Compound; Symmetry; System; Method; Remark; Result
TeSe₃O; No. 1; N on the O site, Wyckoff position 1a (0.33, 0.8, 0.02); r²SCAN+rVV10 with HSE06 band edges; further charges may be stable; "zero-phonon line energy E_ZPL for capture of an electron by the defect with charge 0 1.57 eV; lattice relaxation energy for electron capture by the 0 charge state 0.53 eV; mean phonon energy Eph for capture of an electron by the 0 charge state 16 meV; lower bound to the Huang-Rhys S factor for electron capture at a centre in charge state 0 33.5; classical barrier height Eb for radiationless electron capture at defect charge 0 0.51 eV; photoluminescence peak energy for radiative recombination of a conduction-band electron with the defect in charge state 0 1.04 eV"
Ba₃CdTi₂O₈; No. 164; -; r2SCAN; -; "number of electrons in occupied 5p states per Ba atom 6.0; centroid of the occupied Ba 5p PDOS (E_VBM = 0) -10.39 eV; number of electrons in occupied 4d states per Cd atom 10; centroid of the occupied Cd 4d PDOS (E_VBM = 0) -5.85 eV; number of electrons in occupied 3d states per Ti atom 2.2; centroid of the occupied Ti 3d PDOS (E_VBM = 0) -1.84 eV"
Ca₂InBr₅; No. 63; -; r²SCAN+rVV10; -; theoretical band gap 3.61 eV
MnFeNb₄O₁₂; No. 4; -; r²SCAN+U; -; "number of electrons in occupied 2p states per O atom 4.9; centroid of the occupied O 2p PDOS (E_VBM = 0) -4.17 eV"